Calculations on ZrSi2O6 in C222 with SevenNet-l3i5 (machine-learned potential) yield a unit cell volume (Z = 2) of 316.4 Å³ and a volume per atom of 17.58 Å³.